{"compound": "melt-quenched amorphous SnO (atomic ratio Sn:O = 33.3:66.7)", "system": "Mo atom occupying a Sn site (Mo_Sn), site-averaged, E_F at VBM, chemical potentials referenced to bcc Mo and gray Sn", "method": "DFT-r2SCAN", "remark": "the same calculation in HSE06 failed its lab check; a learned potential made the glass", "formation energy E^f[X^q] at q = +2 [eV]": -3.98, "formation energy E^f[X^q] at q = +1 [eV]": -2.45, "formation energy E^f[X^q] at q = 0 [eV]": -0.16}
{"compound": "NaSi", "space_group": "C2/c", "system": "electrons", "method": "r²SCAN+SOC", "absolute Seebeck coefficient S(T = 300 K) at doping level N = 1e+18 cm⁻³ [uV/K]": -507, "absolute Seebeck coefficient S(T = 300 K) at doping level N = 1e+19 cm⁻³ [uV/K]": -318, "absolute Seebeck coefficient S(T = 300 K) at doping level N = 1e+20 cm⁻³ [uV/K]": -172, "absolute Seebeck coefficient S(T = 300 K) at doping level N = 1e+21 cm⁻³ [uV/K]": -65}
{"compound": "GaN(000-1)/Lu5Si3 interface", "method": "r²SCAN with HSE06 band edges", "remark": "this method failed its lab check", "φ_Bn [eV]": 0.42, "φ_Bp [eV]": 2.73}
{"compound": "BaMg2", "space_group": "Fd-3m", "method": "DFT-r2SCAN", "theoretical band-gap energy [eV]": 0.0}
{"compound": "CuMg2V2O8", "space_group": "P21/c", "method": "derived from displacements and Berry phases for the dielectric response (r²SCAN)", "frequency of the softest polar mode [1/cm]": 129}
{"compound": "CoNi3Pd4", "space_group": "C2/m", "method": "r²SCAN+SOC", "magnetic hardness parameter √(K/(μ₀M_s²))": 0.68, "BH_max limit [kJ/m³]": 93, "μ₀M_spin [T]": 0.68}
{"compound": "RbSbO(OH)4", "space_group": "P-1", "method": "DFT-r2SCAN", "zz component of the Rb electric-field-gradient tensor in its principal axis system [×10²¹ V/m²]": -1.18, "Rb quadrupolar asymmetry parameter η_Q": 0.53, "Rb quadrupolar coupling constant C_Q (absolute value) [MHz]": 3.80, "highest zero-field quadrupole resonance frequency of the Rb nuclei [MHz]": 1.99, "zz component of the Sb electric-field-gradient tensor in its principal axis system [×10²¹ V/m²]": 5.36, "Sb quadrupolar asymmetry parameter η_Q": 0.84}
{"compound": "ordered Ga0.5Al0.5Sb", "space_group": "I-42d", "system": "Al vacancy (V_Al), growth conditions giving the lowest defect formation energy", "method": "r²SCAN+rVV10 with HSE06 band edges", "remark": "further charges may be stable", "E_form at the VBM (q = +1) [eV]": 2.44, "E_form at the VBM (q = -1) [eV]": 2.71, "E_form at the VBM (q = -2) [eV]": 3.14}
{"compound": "Dy2OS2", "space_group": "Pnma", "method": "r²SCAN shifted to the HSE06 gap", "refractive index extrapolated to infinite wavelength": 2.34, "high-frequency relative permittivity": 5.47, "refractive index n (λ = 589 nm)": 2.44, "birefringence Δn at long wavelengths": 0.126, "optical birefringence at 589 nm": 0.154, "constringence": 18}
{"compound": "PdAg5Au2", "space_group": "Cm", "method": "DFT-r2SCAN", "E_f [eV/atom]": -0.1}
{"compound": "C4H8AgFN8", "space_group": "P-1", "method": "r²SCAN+rVV10 shifted to the HSE06 gap", "threshold energy for direct absorption of 1 per micrometer [eV]": 5.24, "theoretical absorption threshold measured from the band-gap energy [eV]": 0.12, "threshold energy for direct absorption of 10 per micrometer [eV]": 5.27, "direct contribution to the absorption coefficient at 589 nm [per μm]": 0.00, "photovoltaic efficiency limit of a 0.5 μm film from direct optical transitions [%]": 0.0}
{"compound": "Fe8Zn", "space_group": "I4/mmm", "method": "vdW-DF2", "magnetic moment [Bohr magnetons per atom]": 1.9}
{"compound": "K2PbP4O12", "space_group": "I-4", "system": "holes", "method": "r²SCAN+SOC", "absolute Seebeck coefficient S(T = 600 K) at doping level N = 1e+18 cm⁻³ [uV/K]": 666, "absolute Seebeck coefficient S(T = 600 K) at doping level N = 1e+19 cm⁻³ [uV/K]": 468, "absolute Seebeck coefficient S(T = 600 K) at doping level N = 1e+20 cm⁻³ [uV/K]": 275, "absolute Seebeck coefficient S(T = 600 K) at doping level N = 1e+21 cm⁻³ [uV/K]": 110}
{"compound": "CaVF6", "space_group": "P-1", "method": "r²SCAN+U", "shear modulus G [GPa]": 14.6, "elastic modulus (E) [GPa]": 27.7, "Poisson's ratio σ": -0.05, "ρ [g/cc]": 2.83, "inverse volume compressibility [GPa]": 5.1, "universal anisotropy index A^U": 8.2}
{"compound": "BaPtRuO6", "space_group": "P312", "system": "temp. 300 K", "method": "DFT-r2SCAN", "remark": "metallic, and in good metals electrons carry most of the heat; the lattice part leaves out scattering by electrons, so may be too high", "lattice thermal conductivity [W/mK]": 4.9, "phonon thermal conductivity of the isotopically pure crystal [W/mK]": 5.0, "lattice contribution to the thermal conductivity with 100 nm grains [W/mK]": 3.9, "thermal diffusivity of the lattice [mm²/s]": 2.3, "isochoric volumetric heat capacity [MJ/(m³ K)]": 2.13, "C_v-weighted anharmonic phonon linewidth as % of frequency": 1.6}
{"compound": "SbSeO", "system": "S substituting for Sb in a sheet, 1 in 10", "method": "DFT-PBEsol", "substitutional energy [eV]": 2.0}
{"compound": "marcasite-type RuP2", "space_group": "Pnnm", "method": "DFT-r2SCAN", "theoretical smallest direct band-gap energy E_g,dir [eV]": 1.12}
{"compound": "BaMg3Pd", "space_group": "Pm-3m", "method": "DFT-r2SCAN", "bare Drude plasma energy [eV]": 3.67, "first (lowest) plasmon energy [eV]": 9.38, "solar absorptance of an opaque sample [%]": 50, "visible light transmittance of a 10 nm film [%]": 32, "absorptive part ε_2 of the interband dielectric function averaged from 800 to 2500 nm": 13}
{"compound": "Os on Si(001)", "method": "DFT-r2SCAN", "interfacial energy [J m-2]": 1.03}
{"compound": "Na2HfSi2O7", "space_group": "P-1", "system": "Dy atom occupying a Na lattice site (Dy_Na), 2i site, fractional coordinates 0.26, 0.15, 0.51, growth regime where this defect forms most readily", "method": "r²SCAN with HSE06 band edges", "defect formation energy E^f for a mid-gap Fermi level [eV]": -0.91}
{"compound": "TlOsOBr4", "space_group": "C2/m", "method": "r²SCAN+rVV10", "bare plasma frequency ω_pl [eV]": 2.26, "root mean square (RMS) electron velocity on the Fermi surface [×10⁵ m/s]": 3.78, "ρλ [×10⁻¹⁶ Ω m²]": 41.6, "plasma frequency along the direction where it is lowest [eV]": 0.85, "maximum plasma energy ħω_p [eV]": 3.49, "electrical resistivity times electron mean free path (ρ·λ) for transport along the best axis [×10⁻¹⁶ Ω m²]": 19.4}
{"compound": "CaGaO(BO3)", "space_group": "Ccc2", "method": "DFT-r2SCAN", "max. longitudinal piezo coefficient e [C/m²]": 0.27, "maximum d_33 over all directions [pC/N]": 4.4, "maximum piezoelectric strain constant in shear [pC/N]": 7.9, "hydrostatic piezoelectric strain coefficient (magnitude) [pC/N]": 3.2, "piezoelectric voltage constant g_33 maximized over crystal orientation [mV m/N]": 75.8, "largest squared electromechanical coupling coefficient for thickness vibration [%]": 1.1}
{"compound": "Na2Y2B2TeO10", "space_group": "P21/c", "method": "DFT-r2SCAN", "highest longitudinal-optic (LO) polar mode frequency [1/cm]": 1463}
{"compound": "CaIn2O4", "space_group": "Fd-3m", "system": "temp. 300 K", "method": "DFT-r2SCAN", "median phonon MFP for thermal transport [nm]": 150, "median group velocity of heat-carrying phonons [km/s]": 3.0, "thermal-conductivity-weighted median phonon lifetime [ps]": 37}